First-principles data

With GGA-PBE, we obtain for Li8Al4As (space group R-3m) a D_calc of 1.94 g cm⁻³, a cohesive energy of 2.61 eV atom⁻¹ and a Fermi-level density of states of 0.13 per eV per atom.
Calculations on SrLa2Mg2Sn3 (space group P4/mmm) with r²SCAN yield a D_calc of 5.02 g cm⁻³, a formation energy with respect to competing phases of 125 meV/atom, a cohesive energy of 3.48 eV atom⁻¹ and a Fermi-level density of states of 0.81 per eV per atom.
Measurements on ZrAl (Cmcm) find a density of 5.022 g/cm³ (X-ray density). Calculations on CrB-type ZrAl (space group Cmcm) with GGA-PBEsol yield a D_calc of 5.11 g cm⁻³ and a Fermi-level density of states of 0.66 per eV per atom.
Calculations on La3Ir5Si (space group C2/m) with GGA-PBE yield a D_calc of 13.64 g cm⁻³, a formation energy with respect to competing phases of 49 meV/atom, a cohesive energy of 6.77 eV atom⁻¹ and a Fermi-level density of states of 0.62 per eV per atom.
With r²SCAN, we obtain for NaCrF6 (space group R-3) a D_calc of 2.87 g cm⁻³, a formation energy with respect to competing phases of -29 meV/atom and a cohesive energy of 3.86 eV atom⁻¹.
In experiments on LiMn2O4 (Fd-3m), the density is 4210 kg/m³ (298 K). With r²SCAN, we obtain for LiMn2O4 (space group I4_1/amd) a D_calc of 4.35 g cm⁻³, a formation energy with respect to competing phases of 18 meV/atom, a cohesive energy of 4.91 eV atom⁻¹ and a Fermi-level density of states of 0.43 per eV per atom.
With r²SCAN+U, we obtain for Na2Mn(CO3)2 (space group R-3m) a D_calc of 2.97 g cm⁻³ and a formation energy with respect to competing phases of 25 meV/atom.
With GGA-PBE, we obtain for YAuSi (space group P6_3/mmc) a D_calc of 8.34 g cm⁻³, a formation energy with respect to competing phases of -70 meV/atom, a cohesive energy of 4.78 eV atom⁻¹ and a Fermi-level density of states of 0.45 per eV per atom.
Calculations on Sr2Hg2I (space group P63/mmc) with GGA-PBEsol yield a D_calc of 6.74 g cm⁻³ and a Fermi-level density of states of 0.51 per eV per atom.
With GGA-PBE, we obtain for K2Ga3 (space group I4/mmm) a D_calc of 3.32 g cm⁻³, a formation energy with respect to competing phases of 4 meV/atom and a cohesive energy of 2.08 eV atom⁻¹.
With r²SCAN+U, we obtain for Zr8Mo4O16(PO5)(PO4)7 (space group P1) a D_calc of 3.14 g cm⁻³ and a formation energy with respect to competing phases of 25 meV/atom.
With r²SCAN, we obtain for KBaSb (space group Pnma) a D_calc of 4.01 g cm⁻³ and a cohesive energy of 2.79 eV atom⁻¹.